Benchmark for wurtzite ZnO (P63mc)

Band gap
- calculated, GW (G₀W₀@LDA): 2.30 eV
- calculated, PBE0: 3.19 eV
- calculated, HSE06, on the r2SCAN structure: 2.51 eV
- calculated, mBJ: 2.60 eV
- calculated, AM05: 0.82 eV
- calculated, MGGAC: 1.32 eV
- calculated, hybrid DFT (HSE06): 2.51 eV
- calculated, M06-2X: 6.04 eV
- calculated, GW (G₀W₀@PBEsol): 2.05 eV
- calculated, r2SCANh, on the r2SCAN structure: 2.14 eV
- calculated, PBE+U: 1.43 eV
- calculated, DD-r2SCANH with spin-orbit coupling, on the r2SCAN structure: 3.32 eV
- calculated, PBE+D4: 0.73 eV
- calculated, DFT (r2SCAN): 1.23 eV
- expt.: 3.2 eV (wurtzite)

Longitudinal speed of sound
- calculated, DFT (r2SCAN): 6.002 km/s
- calculated, BEEF-vdW: 5.78 km/s
- calculated, PBE+D3: 5.8 km/s
- calculated, revPBE+D3(BJ): 5.705 km/s
- calculated, DFT-PBE: 5.812 km/s
- calculated, hybrid DFT (HSE06): 6.052 km/s
- calculated, rVV10: 5.83 km/s
- calculated, vdW-DF3-opt2: 5.85 km/s
- calculated, DFT (LDA): 6.012 km/s
- calculated, PET-OMat-S+D3(BJ) (machine-learned potential): 5.896 km/s
- calculated, CHGNet 0.3.0 (machine-learned potential): 5.505 km/s
- calculated, PBEsol+D3: 6.234 km/s
- calculated, revPBE: 5.73 km/s
- calculated, DFT-PBEsol: 5.903 km/s
- expt.: 6.4 km/s (300 K)
- expt.: 6.37 km/s (303 K)
- expt.: 6350 m/s, or 6.35 km/s

Melting point
- calculated, DFT (r2SCAN): 2015 K
- expt.: 1975 °C, or 2248 K (zincite)
- expt.: 1974 °C, or 2247 K (wurtzite)

Electronic dielectric constant
- calculated, hybrid DFT (HSE06): 3.73
- calculated, DFT-PBEsol: 5.32
- calculated, r2SCAN0: 3.53
- calculated, HSE06, on the structure from r2SCANh: 3.73
- calculated, PBE0: 3.72
- calculated, PBE+D3: 5.15
- calculated, r2SCAN, on the r2SCAN+D4 structure: 4.35
- calculated, DFT (r2SCAN): 4.37
- calculated, r2SCAN with independent particles and r2SCAN's gap, on the r2SCAN structure: 4.37
- calculated, DFT-PBE: 5.23
- calculated, r2SCAN with independent particles and HSE06's gap: 3.77
- calculated, DFT (LDA): 5.08
- calculated, r2SCAN, on the r2SCAN+rVV10 structure: 4.35
- calculated, BLYP: 5.05
- expt.: 3.7 (wurtzite, 298 K)
- expt.: 3.75 (wurtzite)

C33
- calculated, AM05: 212 GPa
- calculated, MACE-MPA-0+D3(BJ) (machine-learned potential): 210.3 GPa
- calculated, hybrid DFT (HSE06): 218.6 GPa
- calculated, DFT-PBEsol: 216 GPa
- calculated, DFT-PBE: 197 GPa
- calculated, vdW-DF-cx: 210 GPa
- calculated, optB88-vdW: 210 GPa
- calculated, PET-OMat-S (machine-learned potential): 198.6 GPa
- calculated, MS2: 220 GPa
- calculated, revPBE: 189 GPa
- calculated, DFT (LDA): 233.9 GPa
- calculated, PBE0: 221 GPa
- calculated, DFT (r2SCAN): 221 GPa
- calculated, BLYP: 198 GPa
- expt.: 210.9 GPa (single crystal)

Young's modulus
- calculated, revPBE: 112 GPa
- calculated, BLYP: 121 GPa
- calculated, MACE-MPA-0 (machine-learned potential): 109.2 GPa
- calculated, MACE-MPA-0+D3(BJ) (machine-learned potential): 107 GPa
- calculated, revPBE+D3(BJ): 100.1 GPa
- calculated, r2SCANh: 121 GPa
- calculated, optB88-vdW: 111 GPa
- calculated, DFT-PBEsol: 111.7 GPa
- calculated, PBE0: 127 GPa
- calculated, rigid-ion Morse (force field): 108.2 GPa
- calculated, SevenNet-0 (machine-learned potential): 105.1 GPa
- calculated, DFT (r2SCAN): 115 GPa
- calculated, DFT-PBE: 111.5 GPa
- calculated, RPBE: 112 GPa
- expt.: 124 GPa (wurtzite, Voigt average from measured single-crystal stiffnesses)

Transverse speed of sound
- calculated, PBEsol+D3: 2.705 km/s
- calculated, PBE+D3(BJ): 2.654 km/s
- calculated, revPBE: 2.79 km/s
- calculated, SevenNet-l3i5+D3(BJ) (machine-learned potential): 2.586 km/s
- calculated, DFT-PBEsol: 2.654 km/s
- calculated, DFT-PBE: 2.744 km/s
- calculated, DFT (LDA): 2.627 km/s
- calculated, optB86b-vdW: 2.656 km/s
- calculated, BEEF-vdW: 2.82 km/s
- calculated, SCAN: 2.86 km/s
- calculated, CHGNet 0.3.0 (machine-learned potential): 2.45 km/s
- calculated, BLYP: 2.93 km/s
- calculated, DFT (r2SCAN): 2.71 km/s
- calculated, hybrid DFT (HSE06): 2.879 km/s
- expt.: 2945 m/s, or 2.945 km/s (wurtzite)
- expt.: 2.72 km/s
- expt.: 2.8 km/s (ZnO structure, polycrystal)
- expt.: 2.803 km/s (zincite, polycrystal, 298 K, 99% dense, ultrasonic interferometry)

C12
- calculated, DFT-PBE: 107.4 GPa
- calculated, B3LYP: 111 GPa
- calculated, hybrid DFT (HSE06): 120.8 GPa
- calculated, PET-OMat-S (machine-learned potential): 96.84 GPa
- calculated, DFT (LDA): 138 GPa
- calculated, AM05: 118 GPa
- calculated, DFT-PBEsol: 124.4 GPa
- calculated, PBE+D3(BJ): 114.7 GPa
- calculated, DFT (r2SCAN): 128.8 GPa
- calculated, vdW-DF3-opt2: 117 GPa
- calculated, r2SCAN0: 136 GPa
- calculated, PET-OMat-S+D3(BJ) (machine-learned potential): 111.1 GPa
- calculated, PET-MAD-S 1.6 (machine-learned potential): 129 GPa
- calculated, PBE0: 122 GPa
- expt.: 121.1 GPa (single crystal)
- expt.: 120 GPa (zincite, single crystal, 298 K)

Heat capacity at 300 K
- calculated, DFT-PBEsol: 40.32 J/(K mol ZnO)
- calculated, PET-OMAD-S (machine-learned potential): 40.56 J/(K mol ZnO)
- calculated, first-order quasi-harmonic phonons in HSE06 (with r2SCAN's k-mesh correction): 40.2 J/(K mol ZnO)
- calculated, DFT (r2SCAN): 40.2 J/(K mol ZnO)
- expt.: 40.25 J/(mol K) (heat capacity, zincite, 298 K)
- expt.: 40.2 J/(mol K) (heat capacity, wurtzite, 298 K)
- expt.: 41.06 J/(mol K) (heat capacity, 298 K)
- expt.: 41.1 J/(mol K) (heat capacity, 298 K)

Bulk modulus
- calculated, DFT (LDA): 161.9 GPa
- calculated, DFT-PBEsol: 145.7 GPa
- calculated, BLYP: 120 GPa
- calculated, PBE+D3: 136 GPa
- calculated, optB88-vdW: 136 GPa
- calculated, hybrid DFT (HSE06): 145 GPa
- calculated, DFT (r2SCAN): 150 GPa
- calculated, r2SCANh: 154 GPa
- calculated, SCAN: 155 GPa
- calculated, vdW-DF2: 116 GPa
- calculated, PBE+D3(BJ): 136 GPa
- calculated, vdW-DF-cx: 141 GPa
- calculated, PBE0: 146 GPa
- calculated, DFT-PBE: 129.2 GPa
- expt.: 143 GPa (hexagonal, polycrystal, 293 K)